Calculations on a tetragonal AgYTe2(100)/TiO2(100) [P42/mnm] junction with r²SCAN+rVV10 yield a work of separation of 0.677 J/m², a shortest film–substrate distance of 2.19 Å and an interface dipole potential of 0.375 eV.
With SevenNet-l3i5 (machine-learned potential), we obtain for TlNbO4 in Pnc2 a cell volume per atom of 13 Å³ per atom.
Calculations on ClF4LiNp in C2/m, No. 12 with r²SCAN shifted to the HSE06 gap yield a direct absorption edge (α = 1 μm⁻¹) of 3.85 eV, a computed optical absorption onset relative to Eg of 0.25 eV, a direct absorption edge (α = 10 μm⁻¹) of 5.66 eV, a 589 nm absorption coefficient due to k-conserving transitions of 0.00 per μm and an ideal solar cell efficiency for a 0.5 μm thick absorber with direct absorption only of 0.3 %.
With r²SCAN, we obtain for La2O7SrTe in P21/c, No. 14 an elastic stiffness constant C11 of 152 GPa, an elastic stiffness constant C12 of 71.3 GPa, an elastic stiffness constant C13 of 73.8 GPa, an elastic stiffness constant C22 of 170 GPa, an elastic stiffness constant C23 of 61.2 GPa and an elastic stiffness constant C33 of 176 GPa.
With r²SCAN, we obtain for Au4BiPd4 in I4/mmm, No. 139 a number of electrons in occupied 4d states per Pd atom of 9.4, an occupied Pd 4d band center relative to the Fermi level of -2.39 eV, a number of electrons in occupied 5d states per Au atom of 9.7, an occupied Au 5d band center relative to the Fermi level of -4.30 eV, a number of electrons in occupied 6s states per Bi atom of 1.8 and an occupied Bi 6s band center relative to the Fermi level of -11.16 eV.
Calculations on AsCSc2 in P63/mmc, No. 194 with r²SCAN yield a reflectance at 450 nm of 51 %, a reflectance at 550 nm of 49 %, a reflectance at 633 nm of 47 % and a reflectance at 650 nm of 48 %.
With r²SCAN, we obtain for SrGa2Sb2O7 in R32 an effective mass of electrons in the (001) plane of 0.63 m_0.
Calculations on FeRuTe4 in P2/m with r²SCAN yield an elastic stiffness constant C11 of 187 GPa, an elastic stiffness constant C12 of 72.0 GPa, an elastic stiffness constant C13 of 48.1 GPa, an elastic stiffness constant C22 of 198 GPa, an elastic stiffness constant C23 of 36.5 GPa and an elastic stiffness constant C33 of 245 GPa.
With r²SCAN+rVV10, we obtain for a hexagonal Zr5Ge3(10-10)/cubic CdTe(110) junction (remark: this method failed a lab check: work of separation) a work of separation of 1.89 J/m².
Calculations on the (100) surface of Y2AlGe3 in Pnma (ending in Ge over Al) with r²SCAN yield a workfunction of 4.1 eV.
With HSE06, we obtain for CoMn in P-3m1, No. 164 (remark: doubtful) a cell volume per atom of 13 Å³ per atom.
With PBEsol+DMFT at 600 K with a fixed double counting, we obtain for Mo7Ti in Im-3m, No. 229 a magnetic-ion character at the poorer band edge in DMFT, set to 0 if gapless or if a wide band determines the gap of 0.00 %.